First-principles data

HSEsol predicts that MgAg2SnSe4 (I-42m) has a wavenumber of the lowest-lying optical phonon at the Brillouin zone centre (negative if imaginary) of 37.87 cm^-1.